Calculated properties

r2SCAN+rVV10 run on VGe2I6 (C2/m) finished: total spin moment per formula unit = 3.00 μB
r2SCAN run on BaB₆O₁₀ (#4) finished: magnetic moment per formula unit = 0.00 μB
r2SCAN run on GdV₂O₄ (#141) finished: magnetic moment per formula unit = 0.00 μB
r2SCAN run on CdZnSi₂As₄ (#82) finished: net magnetic moment = 0.00 μB per formula unit
r2SCAN run on Y2CoRhGa (Imm2) finished: magnetic moment = 1.04 μB per formula unit
WC run on isoferroplatinum (FePt₃) (remark: not the ground state) finished: net moment = 4.31 μB/formula unit
PBEsol run on Li₂VSe₂ (#23) (remark: another spin order may be lower) finished: net magnetic moment per formula unit = 2.41 μB
r2SCAN+rVV10 run on zinc-blende BeSe (F-43m) finished: magnetic moment per formula unit = 0.00 μB
PBE run on cobalt diboride (#225) finished: net moment = 0.00 μB/formula unit
r2SCAN run on AcBi₁₂Sc₁₁O₃₆ (#1) finished: magnetic moment = 0.00 μB/formula unit
r2SCAN+U run on K2Mn(OH)6 (R-3) finished: net magnetic moment = 0.00 μB/formula unit
HSEsol run on Tl₃InTiGeO₁₀ (#11) finished: total magnetic moment = 0.00 μB/formula unit
r2SCAN+rVV10 run on Zn₅TeSe₄ (#119) finished: net magnetic moment = 0.00 μB per formula unit
PBE run on UTc₂Sn (#194) finished: total magnetic moment = 0.00 μB/formula unit
vdW-DF2 run on LuMn2Ge2 (I4/mmm) (remark: other calculations of this phase find no net moment) finished: total magnetic moment = 4.62 μB/formula unit
PBEsol run on CsHg₂ (#74) finished: magnetic moment per formula unit = 0.00 μB